First-principles data

Crystal	Symmetry	Functional	Néel temperature TN [K]	Mean-field estimate of the ordering temperature [K]	Curie-Weiss temperature θCW [K]	Magnon bandwidth [meV]	Maximum magnon velocity [km/s]
Co2V2O5(SeO3)2	P21/m	r2SCAN+U	8.7	17	-10	3.8	1.3